Simulation summary

According to HSE06, a double perovskite strontium nickel tungstate(001) slab (space group I4/m) (top layer Sr₂O₂, then NiWO₄, from the bulk band edges) has a surface electron affinity of 0.65 eV.
According to r²SCAN+rVV10, Cu₂HgGeS₄(001) [I4̄2m] on Cu₂ZnGeSe₄(001) [I4̄2m] has a work of separation of 1.03 J/m², a shortest distance across of 2.27 Å and an interface dipole of -0.05 eV.
According to r²SCAN+SOC, MgAgAs-type ErNiSb (remark: The undoped crystal's own electrons and holes change the coefficient by 10 μV/K or more up to 10¹⁹ per cm³ at 600 K and up to 10²⁰ at 900 K, and the second set's often at heavier doping and lower temperature too. Those values hang on the gap, and on giving electrons and holes the same relaxation time. In the DFT code and without spin-orbit coupling, HSE06 gives these bands a gap of 0.42 eV) has a undoped Seebeck coefficient (300 K) of 144 μV/K, a undoped Seebeck coefficient (600 K) of 61 μV/K and a undoped Seebeck coefficient (900 K) of 29 μV/K.
At the PET-OMat-S (machine-learned potential) level, C1 Ge1 Si8 (space group R3m) (+1.5% biaxial strain in the (10-10) plane, other dimensions held) (remark: without LO-TO splitting) shows a highest zone-center phonon of 707 cm-1.
At the r²SCAN+SOC level, CdSnAsP (space group Cc) (remark: The undoped crystal's own electrons and holes change the coefficient by 10 μV/K or more up to 10¹⁸ per cm³ at 600 K and up to 10¹⁹ at 900 K, and the second set's often at heavier doping and lower temperature too. Those values, of which some even have their sign reversed, hang on the gap, and on giving electrons and holes the same relaxation time. r2SCAN usually makes a gap too narrow. HSE06 gives these bands a gap of 0.74 eV) shows a undoped Seebeck coefficient (300 K) of -482 μV/K, a undoped Seebeck coefficient (600 K) of -244 μV/K and a undoped Seebeck coefficient (900 K) of -155 μV/K.
At the r²SCAN+rVV10 level, Li2 S1 Se3 Tl2 (space group C2) shows a field gradient Vzz (S) of -12.3 ×10²¹ V/m², a field gradient's asymmetry (S) of 0.72, a quadrupole coupling size (S) of 20.7 MHz and a highest NQR line (S) of 11.2 MHz.
At the r²SCAN+DMFT at 600 K with a fixed double counting level, L12 Fe₃Pd (double counting: fixed, bands: r2scan, kelvin: 600, wavelength: 5000) shows a paramagnet's gap in DMFT's optics of 0.0 eV, a reflectance at 5000 nm by DMFT of 87 %, an absorption coefficient at 5000 nm by DMFT of 34.9 per μm, a weight of the conductivity under 0.5 eV by DMFT, as a share of the bands' of 52 %, a solar absorptance of a flat surface by DMFT of 30 % and a daylight transmittance of a metal's 10 nm film by DMFT of 21 %.
According to r²SCAN, Ga2 Sc1 Th1 Zn2 (space group P3̄m1) has a wavelength (dip in reflectance) of 430 nm and a reflectance (dip in reflectance) of 46 %.